Formula; Space group; Theory; Remark; Total magnetic moment per formula unit [μB]
MnCo5Al4; P4/mmm; DFT-r2SCAN; the magnetic order is undecided; 4.79
FrRuF6; R-3m; r2SCAN+D3(BJ); other calculations of this phase find no net moment; 3.00
Sm2O2Se; P-3m1; r2SCAN+rVV10; 4f moments left out; 0.00
NaPu(PO4)2; C2/m; DFT-r2SCAN; -; 3.0